| crystal | symmetry | system | method | remark | result |
|---|---|---|---|---|---|
| Au6GaAl | I4/mmm, No. 139 | - | HSE06 | - | theoretical band gap 0.00 eV |
| Ti5Sn3 | P6_3/mcm, No. 193 | - | r2SCAN | - | percent change in lattice parameter a per 1% change in volume 0.30; axial strain εc (%) at a volume strain of 1% 0.39 |
| Zr2Ta | C2/m, No. 12 | - | r2SCAN | - | plasma frequency ωp 3.63 eV; RMS Fermi velocity 3.52 ×10⁵ m/s; ρλ 14.3 ×10⁻¹⁶ Ω m²; lowest plasma frequency ωp 2.81 eV; ωp,max 4.27 eV; ρ0λ along the best axis 10.6 ×10⁻¹⁶ Ω m² |
| BaZnSi3O8 | P-1, No. 2 | - | r2SCAN | - | single-axis rms displacement u_rms (Ba, 0 K) 0.041 Å; single-axis rms displacement u_rms (Zn, 0 K) 0.043 Å; single-axis rms displacement u_rms (Si, 0 K) 0.042 Å; single-axis rms displacement u_rms (O, 0 K) 0.062 Å |
| KNaAgCl3 | P2_1/m, No. 11 | - | r²SCAN+rVV10 | - | average net Bader charge per K atom 0.86 e; average net Bader charge per Na atom 0.88 e; average net Bader charge per Ag atom 0.51 e; average net Bader charge per Cl atom -0.75 e |
| Sc6MnNi | R3m, No. 160 | - | r2SCAN | - | magnetic moment 0.00 μ_B/atom |
| SrTa4O11 | P6_322, No. 182 | magnesium-on-tantalum substitution (MgTa) (site 2 of 2), substitution level 1/8 | sX-LDA | - | theoretical gap between the highest occupied and lowest unoccupied levels 0.853 eV; net magnetic moment of the simulation cell (spin only) 3 μB; largest single-site spin moment (m_max) 0.826 μB |
| MgY2HfO6 | R-3 | - | LDA | - | theoretical band gap 4.36 eV |
| YBiMg2O6 | R3, No. 146 | n-type conduction | HSE06 + SOC | - | peak thermoelectric power factor per relaxation time at 300 K 2.9 ×10¹⁰ W/(m K² s); peak thermoelectric power factor per relaxation time at 600 K 7.5 ×10¹⁰ W/(m K² s); peak thermoelectric power factor per relaxation time at 900 K 12 ×10¹⁰ W/(m K² s) |
| amorphous indium gallium silicon oxide (Ga/(In+Ga+Si) = 0.33, Si/(In+Ga+Si) = 0.1) | - | - | r²SCAN+rVV10 | a learned potential made the glass | Cahill-Pohl minimum thermal conductivity at 300 K 0.93 W/m-K; Cahill–Pohl κ_min(T → ∞) 1.0 W/m-K; vL 4.99 km/s; transverse elastic wave velocity 2.60 km/s |
| Y2Zn2In3 | Cmcm, No. 63 | - | r2SCAN | - | 4d orbital population per Y atom (occupied states) 2.1; normalized first moment of the occupied Y 4d projected density of states about EF -1.91 eV; 3d orbital population per Zn atom (occupied states) 10; normalized first moment of the occupied Zn 3d projected density of states about EF -7.72 eV; 5s orbital population per In atom (occupied states) 1.2; normalized first moment of the occupied In 5s projected density of states about EF -6.13 eV |
| Ti6TaSnO | Pmn2_1, No. 31 | - | r2SCAN | - | D_calc 6.96 g/cm3; energy of cohesion 5.42 eV/atom; electronic DOS g(EF) 0.933 per eV per atom |
| Ba6Mg2In | Fmmm, No. 69 | - | r2SCAN | - | logarithmic derivative of the magnetic moment with respect to volume 0.65; modulus of hydrostatic compression 12.8 GPa |
| La5Mg4Ga | P4/mmm, No. 123 | - | r2SCAN | - | bulk resistivity times mean free path along the axis where the product is largest 68.7 ×10⁻¹⁶ Ω m²; current spin polarization -11 % |
| HgF2·H2O | P2_1/m, No. 11 | - | r²SCAN+rVV10 | - | cell volume per atom 10.4 A^3/atom |
| SrMg3Ir | Pm-3m | - | r2SCAN | - | interband imaginary permittivity ε″ at 0.5 eV 2.8; interband imaginary permittivity ε″ at 0.75 eV 9.8; interband imaginary permittivity ε″ at 1 eV 5.3; interband imaginary permittivity ε″ at 1.25 eV 4.1; interband imaginary permittivity ε″ at 1.5 eV 3.9; interband imaginary permittivity ε″ at 2 eV 11 |